Computed values

Compound; Space group; Theory; Remark; Result
BSeBr; No. 9; r²SCAN+D4; -; "volume of the unit cell 312.2 Å³; number of atoms in the cell 12"
BaSb2Ga2O7; No. 155; SevenNet-0 (machine-learned potential); -; volume of the unit cell (hexagonal axes, Z = 3) 673.6 Å³
MgHgBeSe3; No. 44; PET-OMat-S (machine-learned potential); -; "volume of the unit cell (Z = 2) 294.7 Å³; volume per atom 24.56 Å³"
VTiGe2; Cmmm; PET-OMAD-S (machine-learned potential); -; "volume of the unit cell 117.8 Å³; number of formula units Z 2; volume per atom 14.73 Å³"
Au3SrBaGe4As; No. 25; HSE06; -; "volume of the unit cell (Z = 1) 223.9 Å³; volume per atom 22.39 Å³"
Lu3AsS2; No. 164; LDA; -; volume of the unit cell (6 atoms) 116.2 Å³
FeGa2; Fddd; r2SCAN; -; "volume of the unit cell (Z = 8) 307.4 Å³; volume per atom 12.81 Å³"
Ge; No. 63; PET-OMat-S (machine-learned potential); -; volume of the unit cell (24 atoms) 620.5 Å³
BiNb2N6; No. 12; PBEsol; -; volume of the unit cell (18 atoms) 245.3 Å³
Ga6In6As11P; No. 38; HSE06; -; "volume of the unit cell 1282 Å³; number of atoms in the cell 48"
BiSbSTeSe; No. 8; r²SCAN+rVV10; -; volume of the unit cell (20 atoms) 580.4 Å³
GaOs4; No. 87; optPBE-vdW; -; "volume of the unit cell 145.9 Å³; number of formula units Z 2"
Al5NP3As; No. 160; PBEsol; -; "volume of the unit cell (hexagonal axes, 30 atoms) 562.8 Å³; volume per atom 18.76 Å³"
BaPtIrGe2; I-4m2; PET-OMAD-S (machine-learned potential); -; volume of the unit cell (Z = 2) 208.7 Å³
InGaN2; R3m; PBEsol; -; "volume of the unit cell (hexagonal axes, 12 atoms) 160.4 Å³; volume per atom 13.36 Å³"
CuYS2; No. 10; r2SCAN; -; "volume of the unit cell (8 atoms) 163.4 Å³; volume per atom 20.42 Å³"
SbI3ClF7; P1; PBE+D3(BJ); doubtful; "volume of the unit cell 292.5 Å³; number of formula units Z 1"
Ba2CPNI2; Cm; PBEsol; -; volume of the unit cell (Z = 2) 460.2 Å³
Al2InSeS2; No. 12; r²SCAN+D3(BJ); -; "volume of the unit cell 592.8 Å³; number of formula units Z 4"
scheelite-type ReTlO4; -; r2SCAN; -; volume of the unit cell (Z = 4) 438.0 Å³
ZnV7; No. 139; PET-OMat-S (machine-learned potential); -; volume of the unit cell (Z = 2) 217.4 Å³
Hg2SSe; P-4m2; LDA; -; volume of the unit cell (8 atoms) 211.4 Å³
AuPd2Mg3Gd2La; No. 38; r2SCAN; -; "volume of the unit cell 413.8 Å³; number of atoms in the cell 18"
WZrSi4; No. 22; PET-OMat-S (machine-learned potential); -; volume of the unit cell (24 atoms) 359.4 Å³